Calculated properties

Within r²SCAN+rVV10, Si0.48Al0.32Y0.2O1.74 glass (remark: a learned potential made the glass) is found to have a Cahill-Watson-Pohl minimum thermal conductivity at T = 300 K of 1.1 W/mK, a high-temperature k_min from the Cahill model of 1.2 W/mK, a compressional wave velocity of 5.83 km/s and a shear wave speed of 3.32 km/s. Ga5Al3Se5S3 [P3m1, no. 156] (uniaxial strain ε = +1.5% along [1-100]) was studied in rev-vdW-DF2, where its strain energy per atom equals 1.376 meV per atom and its uniaxial stress σ (positive in tension) equals 1.312 GPa.